Task: estimate the DFT-PBEsol result for magnesium mercury antimonide (Mg<sub>5</sub>Hg<sub>4</sub>Sb) (space group P4/mmm) (wavelength: 633, thickness: 10).
Answer: least plasma energy over polarisations 6.23 eV, reflectance at 633 nm 88 %, plasmonic quality −ε1/ε2 at 633 nm 2.25, lightness L* 93, redness a* 2 and yellowness b* 13

Q: What does DFT-PBEsol give for hcp hafnium (shear strain of +4.5% between the [0001] and [11-20] directions)?
A: The computed band gap is 0.00 eV.
As measured, unstrained Hf (hcp, P63/mmc) has a band gap of 0 eV (a metal, no gap).

Task: estimate the r2SCAN+rVV10 result for LuGaWO6 (space group P312).
Answer: density 8.27 g/cm³, energy above competing phases 53 meV/atom and cohesive energy 6.41 eV/atom

Q: What does the Bethe-Salpeter equation (on r2SCAN's bands) give for Li2SrTiO4 (space group I-42m)?
A: The binding energy of the lowest singlet exciton by the Bethe-Salpeter equation is 1.839 eV, the height of the first bright exciton above the lowest singlet is 168 meV, the total oscillator strength of the first bright exciton is 0.56 per nm³, the best-polarised oscillator strength of the first bright exciton is 1.7 per nm³ and the height of the lowest singlet exciton above the lowest triplet is 267.0 meV.

Q: What does RPBE give for gallium aluminum phosphide (GaAl<sub>2</sub>P<sub>3</sub>) (space group I-4m2)?
A: The computed smallest direct gap is 1.943 eV.

Task: estimate the DFT-PBE result for the (001) face of fcc rhodium (film thickness 7.7 Å).
Answer: density of states within about 0.2 eV of the Fermi level 2.060 states/eV per atom

Task: estimate the DFT-r2SCAN result for TlGd2SrN (space group P4/mmm).
Answer: largest atomic moment 7.04 μB, magnetisation 0.00 T, size of the spin polarisation at Fermi level 0.0 % and lead of parallel spins over the best other order -48 meV per magnetic atom

Task: estimate the DFT-r2SCAN result for CuFeS<sub>2</sub> (copper iron sulfide) (space group P-42m).
Answer: density 4.13 g/cm³ and cohesive energy 4.09 eV/atom
In experiments on CuFeS2 (I-42d), the density is 4.2 g/cm³.

Task: estimate the DFT-r2SCAN result for Ti3SnH (space group P4/mmm).
Answer: size of the spin polarisation at Fermi level 0.0 %

Task: estimate the r2SCAN+rVV10 result for Lu<sub>2</sub>CBr<sub>2</sub> (space group R-3m).
Answer: density-of-states mass of the electrons 2.19 mₑ, electron mass in the lightest direction 0.34 mₑ, electron mass in the heaviest direction 11.25 mₑ, electrons' distance to the next band at their edge 3.60 eV, density-of-states mass of the holes 3.15 mₑ and hole mass in the lightest direction 1.07 mₑ

Task: estimate the DFT-PBEsol result for LiNi2Si (space group Fm-3m).
Answer: density of states within about 0.2 eV of the Fermi level 0.575 states/eV per atom, mean Fermi velocity 5.181 10⁵ m/s, shear modulus (Hill average) 68.73 GPa, Young's modulus (Hill average) 181.2 GPa, elastic constant C11 201.9 GPa and elastic constant C12 148.0 GPa

Q: What does DFT-r2SCAN give for niobium vanadium phosphide (NbVP) (space group Pnma)?
A: The bulk modulus is 227 GPa.

Task: estimate the DFT-r2SCAN result for B2 LuMg.
Answer: formation energy -0.04 eV per atom

Q: What does DFT-r2SCAN give for ordered Sn<sub>0.25</sub>Si<sub>0.75</sub> (space group P-4m2)?
A: The lattice constant a is 4.032 Å, the lattice constant c is 5.754 Å, the density is 3.603 g/cm³, the mean distance to the nearest neighbour is 2.438 Å, the shortest distance from Si to its first shell of neighbours is 2.397 Å and the longest distance from Si to its first shell of neighbours is 2.561 Å.

Task: estimate the DFT-HSE06 result for Tl2HgS2 (space group Cmce).
Answer: computed least direct gap 1.80 eV

Q: What does DFT-r2SCAN give for TiWMoC3 (space group R3m)?
A: The net magnetic moment is 0.00 μB per atom.

Task: estimate the strained cells' levels (r2SCAN, without spin-orbit coupling) result for Sr2CdN2 (space group I4/mmm) (temperature: 300, bands: hse06, carriers: holes, doping: 19).
Answer: holes' deformation potential 2.0 eV

Task: estimate the MACE-MPA-0 (machine-learned potential) result for HfTiC2 (space group P4/nmm) (remark: without LO-TO splitting).
Answer: highest zone-center phonon frequency 648 cm⁻¹

Task: estimate the r2SCANh result for V6O11 (space group P-1).
Answer: formation energy -2.75 eV per atom
As measured, it has a formation enthalpy of -4096.8 kJ/mol (298 K).

Task: estimate the r2SCAN+rVV10 result for the (331) surface of Ba2Pd (space group Fm-3m).
Answer: work function 2.36 eV

Q: What does r2SCAN+D3(BJ) give for an atomically thin sheet of 1T-hafnium disulfide (1-layer-thick film)?
A: The cleavage energy is 0.33 J/m².

Task: estimate the DFT-r2SCAN result for cesium magnesium silicide (Cs<sub>2</sub>MgSi<sub>4</sub>) (space group I222).
Answer: computed band gap 1.46 eV

Task: estimate the optB86b-vdW result for Ge<sub>5</sub>Sb<sub>2</sub>Te<sub>5</sub> (space group Cm).
Answer: density 6.14 g/cm³

Q: What does DFT-r2SCAN give for Bi<sub>2</sub>Si<sub>2</sub>O<sub>7</sub> (space group P2<sub>1</sub>/m)?
A: The net magnetic moment is 0.00 μB per atom.

Q: What does PBEsol on HSE06 bands with spin–orbit coupling give for cubic cadmium telluride (uniaxial strain ε = +0.8% along [110])?
A: The electron mobility at 300 K (mean over directions) is 1302 cm²/(V s), the electron mobility at 300 K (along the stress) is 1308 cm²/(V s), the electron mobility at 300 K (across the stress, on average) is 1299 cm²/(V s), the hole mobility at 300 K (mean over directions) is 105.9 cm²/(V s), the hole mobility at 300 K (along the stress) is 86.91 cm²/(V s) and the hole mobility at 300 K (across the stress, on average) is 115.3 cm²/(V s).
In experiments on CdTe (F-43m), the hole mobility is 100 cm²/(V s) (300 K, undoped). In experiments on unstrained CdTe (zinc blende, F-43m), the electron mobility is 1000 cm²/(V s) (approximate).

Task: estimate the DFT-r2SCAN result for cesium platinum iridium oxide (Cs<sub>2</sub>PtIrO<sub>6</sub>) (space group P-3m1).
Answer: largest atomic moment 1.04 μB, magnetisation 0.00 T and lead of parallel spins over the best other order -18 meV per magnetic atom

Q: What does DFT-PBE give for the Ac-Pt compound AcPt<sub>2</sub> (space group P6/mmm) (wavelength: 633, thickness: 10)?
A: The least plasma energy over polarisations is 3.60 eV, the reflectance at 633 nm is 53 %, the plasmonic quality −ε1/ε2 at 633 nm is 0.00, the lightness L* is 79, the redness a* is -2 and the yellowness b* is 2.

Task: estimate the DFT-r2SCAN result for TeSe<sub>2</sub> (space group C2).
Answer: computed band gap 1.04 eV

Task: estimate the DFT-r2SCAN result for LuCo(BO<sub>3</sub>)<sub>2</sub> (space group R-3).
Answer: formation energy -2.60 eV per atom

Task: estimate the PET-OMat-S (machine-learned potential) result for titanium palladium aluminum arsenide (TiPdAlAs) (space group Pmn2<sub>1</sub>).
Answer: volume 17.2 Å³ per atom

Q: What does r2SCAN+rVV10 give for LiGeI<sub>3</sub> (space group P3m1)?
A: The exfoliation energy is 16.3 meV/Å².

Task: estimate the r2SCAN+rVV10 result for Pb<sub>2</sub>BrF<sub>3</sub> (space group P-3m1).
Answer: formation energy -2.21 eV per atom